Computed values

Compound  Symmetry  System  Theory  Remark  Result
ScF3  Pm-3m  interstitial F  r²SCAN with HSE06 band edges  -  zero-phonon line (ZPL) for electron capture at q = 0 6.36 eV; relaxation energy E_rel (electron capture, initial charge 0) 3.04 eV; mean phonon energy Eph for capture of an electron by the 0 charge state 61 meV; lower bound on the HR factor for electron capture at charge 0 49.8; configuration-coordinate crossing-point barrier for electron capture by the 0 charge state 0.91 eV; PL band maximum ħω_max for radiative capture of a CBM electron in charge state 0 3.32 eV
N12OP6Zn4  I-43m  O_N  r²SCAN with HSE06 band edges  -  zero-phonon line (ZPL) for hole capture at q = 0 3.70 eV; relaxation energy E_rel (hole capture, initial charge 0) 1.09 eV; average phonon energy for hole capture in charge state 0 54 meV; lower-bound estimate of the Huang–Rhys parameter S for hole trapping in charge state 0 20.0; crossing-point barrier for nonradiative multiphonon hole capture by the center in charge state 0 1.56 eV; vertical emission energy for radiative hole capture by the 0 state 2.61 eV
Cu2BeSnSe4  I-4  Sn on Cu's site, site 2c at 0 0.5 0.25  r²SCAN with HSE06 band edges  further charges may be stable  zero-phonon line (ZPL) for electron capture at q = +2 0.83 eV; relaxation energy E_rel (electron capture, initial charge +2) 0.33 eV; mean phonon energy Eph for capture of an electron by the +2 charge state 22 meV; lower bound on the HR factor for electron capture at charge +2 14.8; configuration-coordinate crossing-point barrier for electron capture by the +2 charge state 0.19 eV; PL band maximum ħω_max for radiative capture of a CBM electron in charge state +2 0.50 eV
zinc-blende InP  F-43m  Cr on In's site  r²SCAN+rVV10 with HSE06 band edges  -  zero-phonon line (ZPL) for electron capture at q = +1 0.99 eV; relaxation energy E_rel (electron capture, initial charge +1) 0.25 eV; mean phonon energy Eph for capture of an electron by the +1 charge state 29 meV; lower bound on the HR factor for electron capture at charge +1 8.4; configuration-coordinate crossing-point barrier for electron capture by the +1 charge state 0.56 eV; PL band maximum ħω_max for radiative capture of a CBM electron in charge state +1 0.74 eV
15R-ZnS  R3m  interstitial Zn  r²SCAN with HSE06 band edges  -  zero-phonon line (ZPL) for hole capture at q = +1 2.25 eV; relaxation energy E_rel (hole capture, initial charge +1) 0.85 eV; vertical emission energy for radiative hole capture by the +1 state 1.40 eV; PL band width W(300 K) for hole capture by the +1 state 0.51 eV